Simulation summary

Within r2SCAN+rVV10, the cesium copper cadmium bromide Cs₂CuCdBr₆ in I4/mmm, tetragonal is found to have an energy above the convex hull of 27 meV per atom, a cohesive energy (E_coh) of 2.87 eV atom⁻¹ and a ρ of 4.87 g/cm³.
Within r2SCAN+rVV10, BaGaSbF in P4/nmm, tetragonal is found to have a Ba 5d partial density of states at the Fermi level per eV per Ba atom of 0.12, a Ga 4s partial density of states at the Fermi level per eV per Ga atom of 0.12, a Ga 4p partial density of states at the Fermi level per eV per Ga atom of 0.24, a Sb 5s partial density of states at the Fermi level per eV per Sb atom of 0.035, a Sb 5p partial density of states at the Fermi level per eV per Sb atom of 0.10 and a F 2p partial density of states at the Fermi level per eV per F atom of 0.006.
Zn2InGa3 in C2/m was studied in DFT (r2SCAN), where its real part of the dielectric function at 633 nm equals -29 and its absorptive part ε2 of the complex permittivity for 633 nm light equals 38.
Within DFT (LDA), RbLi2BrCl2 in Immm (+0.8% uniaxial strain along [010]) is found to have an average electron effective mass of 0.38 m_e.
A dilute Mn impurity in barium arsenide BaAs₃ in C2/m, monoclinic was studied in r2SCAN+rVV10 (remark: it replaces As; with a chemical potential of -0.2 eV for the replaced atom), where its E_sol relative to the pure solute element equals 0.48 eV.
Pd15In4Bi in P4/mmm was studied in DFT (r2SCAN), where its interband ε2 at 3 eV equals 11 and its interband ε2 at 5 eV equals 5.1.
Within DFT (r2SCAN), Ca3MgIn2 in P4/mmm is found to have a 5s-projected electron count per In site in the occupied bands of 1.6, a barycentre of the filled part of the In 5s band referenced to the Fermi energy of -5.25 eV, a 5p-projected electron count per In site in the occupied bands of 2.9 and a barycentre of the filled part of the In 5p band referenced to the Fermi energy of -1.49 eV.
SrCaCo(PO₄)₂ in P-1, triclinic (at T = 300 K) was studied in r2SCAN+U, where its phonon frequency below which 50% of the heat is carried equals 52 1/cm and its phonon frequency below which 90% of the heat is carried equals 170 1/cm.
Within hybrid DFT (HSE06), the cesium manganese chloride Cs₂MnCl₅ in I4mm, tetragonal is found to have a max. abs. magnetic moment per Mn atom (within atomic spheres) of 3.69 Bohr magnetons.
Within DFT (r2SCAN), the magnesium cadmium oxide Mg₃CdO₄ in Pmmm, orthorhombic is found to have an electron Fröhlich parameter αe of 1.75, an electron-polaron binding energy Eb of 124 meV, an e⁻ polaron eff. mass of 0.44 m_e, a dimensionless Fröhlich hole–phonon coupling constant of 3.82, a h⁺ polaron binding energy of 277 meV and an effective mass of the hole polaron of 4.0 m_e.
CsCeO(AsO₄) in C2/c, monoclinic was studied in r2SCAN shifted to the HSE06 gap, where its refractive index n (λ → ∞) equals 1.84, its ε∞ equals 3.37, its n(589 nm) equals 1.88, its birefringence in the long-wavelength limit equals 0.170, its optical birefringence at 589 nm equals 0.185 and its reciprocal dispersive power equals 25.
Within r2SCAN and r2SCAN+rVV10, Na2ZnBr4 in Pnma is found to have an ε∞ of 2.86, an ionic dielectric constant of 2.09, a refractive index of 1.69, an optical anisotropy Δn of 0.036, a reflectance in the transparent region below the gap of 0.066 and an αel of 18.3 Å³ per formula unit.
Within r2SCAN+rVV10 with HSE06 band edges, promethium incorporated on the cadmium sublattice (Pm_Cd) in CdAlSbTe in R3m, rhombohedral (under the most favorable growth conditions for the defect) (remark: further charges may be stable) is found to have an energy of formation for net charge +1 with the electron chemical potential at the VBM of 1.05 eV, an energy of formation for net charge 0 with the electron chemical potential at the VBM of 2.68 eV, an energy of formation for net charge -1 with the electron chemical potential at the VBM of 4.28 eV, an energy of formation for net charge -2 with the electron chemical potential at the VBM of 6.63 eV and an energy of formation for net charge -3 with the electron chemical potential at the VBM of 8.54 eV.
Within r2SCAN+rVV10 with HSE06 band edges, aluminum incorporated on the zinc sublattice (Al_Zn) in cadmium zinc telluride Cd₃ZnTe₄ in I-42m, tetragonal (under the most favorable growth conditions for the defect) is found to have a defect formation energy at mid-gap of -0.13 eV.
Within r2SCAN+rVV10, C5H5BrN2 in P21/c is found to have an energy separation ΔE to the next valence band of 0.00 eV.
the ruthenium chromium silicide Ru₂CrSi in P4/mmm, tetragonal was studied in r2SCAN + spin-orbit coupling, where its MAE density equals -0.39 MJ/m³ and its magnetic anisotropy ΔE equals -0.12 meV per magnetic atom.
Within r2SCAN+rVV10, Y8Ge3AsTe4 in R-3m is found to have an electronic density of states at the Fermi level N(EF) of 0.17 per eV per atom.
the manganese vanadium oxide MnVO₄ in C2/m, monoclinic was studied in r2SCAN+U, where its ρ equals 3.95 g/cm³.
Within rVV10, fluorine incorporated on the sulfur sublattice (F_S) (site 1 of 3) in TaMoS₃Se in Cm, monoclinic (1/18 substitution) is found to have an electronic DOS in a window of about ±0.4 eV centered on the Fermi energy of 0.488 states/eV per atom.
Within r2SCAN+U, Co₂GeO₅ in Pnnm, orthorhombic is found to have a calculated minimum direct band gap of 0.94 eV.
Within r2SCAN+U, MnF3 in P-1 is found to have a μ_0M_s of 0.90 T.
Within r2SCAN + spin-orbit coupling, conduction-band electrons in SbSBr in Pnma, orthorhombic is found to have a maximum power factor divided by relaxation time at 300 K of 14 ×10¹⁰ W/(m K² s), a maximum power factor divided by relaxation time at 600 K of 25 ×10¹⁰ W/(m K² s) and a maximum power factor divided by relaxation time at 900 K of 33 ×10¹⁰ W/(m K² s).
Within r2SCAN+rVV10, W(110)/monolayer GeS (remark: the sheet didn't stay whole) is found to have an unrelaxed work of separation W_sep of 3.22 J m⁻², an interfacial separation d_int of 2.23 Å, a WF of the contact of 4.91 eV and a ΔE_vac on adding the sheet of -0.276 eV.
Within hybrid DFT (HSE06), LaRuSn in P4/nmm is found to have a frequency of the lowest Γ-point optical mode (negative values denote imaginary frequencies) of 81.13 1/cm.